Computed values

crystal  symmetry  system  method  result
Li2Be2AsP  #129  temperature: 300  r²SCAN  relative weight of four-phonon processes in the scattering of heat-conducting phonons at 300 K (r2SCAN Boltzmann transport) 10 %; phonon mean free path at 50% cumulative lattice thermal conductivity at 300 K (BTE, r2SCAN) 14.4 nm
Cs4UO5  #79  temperature: 300  r²SCAN  relative weight of four-phonon processes in the scattering of heat-conducting phonons at 300 K (r2SCAN Boltzmann transport) 14 %
BePdF4  I-4  temperature: 300  r²SCAN  relative weight of four-phonon processes in the scattering of heat-conducting phonons at 300 K (r2SCAN Boltzmann transport) 10 %; phonon mean free path at 50% cumulative lattice thermal conductivity at 300 K (BTE, r2SCAN) 27.6 nm
half-Heusler titanium nickel tin  -  temperature: 300  r²SCAN  relative weight of four-phonon processes in the scattering of heat-conducting phonons at 300 K (r2SCAN Boltzmann transport) 3 %; phonon mean free path at 50% cumulative lattice thermal conductivity at 300 K (BTE, r2SCAN) 103.2 nm; increase in κ_L from natural abundance to isotopically pure at 300 K in r2SCAN 5.7 %
Na3AgHf2O6  #12  temperature: 300  r²SCAN  relative weight of four-phonon processes in the scattering of heat-conducting phonons at 300 K (r2SCAN Boltzmann transport) 25 %; phonon mean free path at 50% cumulative lattice thermal conductivity at 300 K (BTE, r2SCAN) 9.2 nm
trisodium vanadate (Na3VO4)  #215  temperature: 300  r²SCAN  relative weight of four-phonon processes in the scattering of heat-conducting phonons at 300 K (r2SCAN Boltzmann transport) 11 %; phonon mean free path at 50% cumulative lattice thermal conductivity at 300 K (BTE, r2SCAN) 19.0 nm
GaRhO3  #194  temperature: 300, grain: 20  r²SCAN  relative weight of four-phonon processes in the scattering of heat-conducting phonons at 300 K (r2SCAN Boltzmann transport) 5 %; phonon mean free path at 50% cumulative lattice thermal conductivity at 300 K (BTE, r2SCAN) 105.4 nm
RhBO3  #167  temperature: 300, grain: 20  r²SCAN  relative weight of four-phonon processes in the scattering of heat-conducting phonons at 300 K (r2SCAN Boltzmann transport) 3 %; phonon mean free path at 50% cumulative lattice thermal conductivity at 300 K (BTE, r2SCAN) 153.1 nm
NaBeSb  #194  temperature: 300, grain: 50  r²SCAN  relative weight of four-phonon processes in the scattering of heat-conducting phonons at 300 K (r2SCAN Boltzmann transport) 26 %; phonon mean free path at 50% cumulative lattice thermal conductivity at 300 K (BTE, r2SCAN) 33.9 nm; ratio of polycrystalline to single-crystal lattice thermal conductivity for 50 nm grains at 300 K in r2SCAN 57 %